DFT results

| Compound | Symmetry | Case | Functional | Remark | Surface energy [J/m²] |
|---|---|---|---|---|---|
| Nb4GaC2 | P63/mmc | (0001) surface | r²SCAN | - | 2.49 |
| spinel ZnSc$_2$O$_4$ | - | (311) surface plane | r2SCAN+rVV10 | - | 1.65 |
| SrNi2(PO4)2·2H2O | C2/m | (001) surface | r2SCAN+U | - | 0.63 |
| Sc2Ir5GaB2 | P4/mbm | (311) surface | r²SCAN | - | 2.28 |
| Hf3InN | Pm-3m | (111) surface | r²SCAN | - | 1.53 |
| Cu$_2$PaTe$_3$ | Cmcm | (041) surface plane | r2SCAN+rVV10 | perhaps lowered by a distortion | 0.64 |
| BeHgZnTe$_3$ | Imm2 | (010) surface plane, 6.4 Å thick | PET-OMat-S+D3(BJ) (machine-learned potential) | - | 0.44 |
| Ni$_4$SnGe$_3$ | Imm2 | (013) surface plane, ISPIN = 1 | r²SCAN | - | 1.26 |
| Sc$_3$Ni$_2$Si$_4$ | Pnma | (100) surface plane, terminated by half a plane of Sc, with Sc beneath | r²SCAN | - | 1.87 |
| TlIn2F7 | Imm2 | (011) surface | r2SCAN+rVV10 | - | 0.48 |
| TaMnAl | Cmcm | (001) surface plane | r²SCAN | - | 2.27 |
| ErNi2Si2(104) surface | I4/mmm | spin polarization neglected | r²SCAN | - | 1.77 |
| CuCd$_2$GaTe$_4$ | I-42m | (001) surface plane, terminated by half a plane of Cd, with 2 Te beneath | r2SCAN+rVV10 | - | 0.54 |
| La$_5$Rh$_4$ | Pnma | (100) surface plane, Rh-terminated, with 2 La and 2 La beneath | r²SCAN | - | 0.87 |
| defect chalcopyrite CdAl$_2$S$_4$ | I-4 | (110) surface plane | r2SCAN+rVV10 | - | 0.85 |
| Zr$_3$P | I-4 | (211) surface plane | r²SCAN | - | 1.90 |
| CdInAsS | R3m | (11-20) surface, 12.7 Å film | r²SCAN | - | 0.49 |
| K$_3$Na$_2$Hf$_3$Ti$_4$Te$_{14}$ | P-3m1 | (0001) surface plane | r²SCAN | - | 0.04 |
| HgCd3S4 | P-43m | (100) surface | r2SCAN+rVV10 | - | 0.53 |
| ThOs2Si2 | I4/mmm | (105) surface | r2SCAN+rVV10 | - | 2.28 |
| α-Al$_4$SiC$_4$ | - | (0001) surface plane | r²SCAN | may be polar | 0.92 |
| Nb$_4$C$_2$SiGe | P-6m2 | (11-20) surface plane, 6.4 Å thick | r2SCAN+D3(BJ) | - | 2.83 |
| Ba$_2$MgAu | R3m | (11-20) surface plane, 9.5 Å thick | r2SCAN+SOC | doubtful: it includes the strain energy of another functional's geometry | 0.44 |
| BaAgP | P6$_3$/mmc | (11-24) surface plane | r²SCAN | - | 0.70 |